We ran the RPA on formation and cohesion (on r2SCAN's orbitals) on Be2B2O5 [C2] and found that its RPA formation energy is -2.75 eV atom⁻¹ and its cohesive energy in the random-phase approximation is 6.06 eV atom⁻¹.
We ran the RPA on formation and cohesion (on r2SCAN's orbitals) on CaCu5-type lanthanum pentanickel and found that its RPA formation energy is -0.24 eV atom⁻¹. In the lab, it shows a formation enthalpy of -161.4 kJ/mol (298 K, Al solution calorimetry).